crystal	symmetry	method	result
Ga2Se2S	Cc	r2SCAN	Fröhlich α (electrons) 0.644; polaronic binding energy of a conduction electron 18 meV; polaron mass for electrons 0.24 m₀; hole Fröhlich coupling constant 1.40; E<sub>b</sub> (hole polaron) 41 meV; polaron effective mass m<sub>p</sub>* (holes) 1.5 m₀
Rb2ThMo3O12	C2/c	r2SCAN	Fröhlich α (electrons) 11.6; mean LO phonon frequency ω<sub>LO</sub> 42 meV
SrNiN<sub>3</sub>	C2/m	r2SCAN	Fröhlich α (electrons) 2.41; polaronic binding energy of a conduction electron 91 meV; polaron mass for electrons 5.4 m₀; mean LO phonon frequency ω<sub>LO</sub> 37 meV
C<sub>4</sub>H<sub>7</sub>KO<sub>6</sub>	Cc	r2SCAN+rVV10 and r2SCAN	Fröhlich α (electrons) 7.00; hole Fröhlich coupling constant 15.0; mean LO phonon frequency ω<sub>LO</sub> 55 meV
CdZnTeSe	I212121	r2SCAN+rVV10 and r2SCAN	Fröhlich α (electrons) 0.321; polaronic binding energy of a conduction electron 8.0 meV; polaron mass for electrons 0.11 m₀; hole Fröhlich coupling constant 0.697; E<sub>b</sub> (hole polaron) 17 meV; mean LO phonon frequency ω<sub>LO</sub> 25 meV
(H<sub>3</sub>O)CdCl<sub>3</sub>	Pnma	r2SCAN+rVV10 and r2SCAN	Fröhlich α (electrons) 3.19; polaronic binding energy of a conduction electron 105 meV; polaron mass for electrons 0.87 m₀; hole Fröhlich coupling constant 8.49; mean LO phonon frequency ω<sub>LO</sub> 32 meV
CaAsS<sub>3</sub>	P2<sub>1</sub>/c	r2SCAN	Fröhlich α (electrons) 3.10; polaronic binding energy of a conduction electron 88 meV; polaron mass for electrons 3.8 m₀; mean LO phonon frequency ω<sub>LO</sub> 27 meV
cubic ScN	-	r2SCAN	Fröhlich α (electrons) 0.541; polaronic binding energy of a conduction electron 44 meV; polaron mass for electrons 0.28 m₀; hole Fröhlich coupling constant 0.654; E<sub>b</sub> (hole polaron) 54 meV; polaron effective mass m<sub>p</sub>* (holes) 0.48 m₀
Cu<sub>2</sub>MgGeSe<sub>4</sub>	I-42m	r2SCAN	Fröhlich α (electrons) 0.123; polaronic binding energy of a conduction electron 4.0 meV; polaron mass for electrons 0.10 m₀; hole Fröhlich coupling constant 0.299; E<sub>b</sub> (hole polaron) 9.8 meV; mean LO phonon frequency ω<sub>LO</sub> 33 meV
scheelite-type SrWO<sub>4</sub>	-	r2SCAN	Fröhlich α (electrons) 5.87; hole Fröhlich coupling constant 5.93; mean LO phonon frequency ω<sub>LO</sub> 48 meV
SrBi<sub>2</sub>Al<sub>2</sub>O<sub>7</sub>	R32	r2SCAN	Fröhlich α (electrons) 4.91; polaronic binding energy of a conduction electron 180 meV; mean LO phonon frequency ω<sub>LO</sub> 33 meV
MgCl<sub>2</sub>·H<sub>2</sub>O	Pnma	r2SCAN+rVV10 and r2SCAN	Fröhlich α (electrons) 2.31; polaronic binding energy of a conduction electron 114 meV; polaron mass for electrons 0.63 m₀; mean LO phonon frequency ω<sub>LO</sub> 48 meV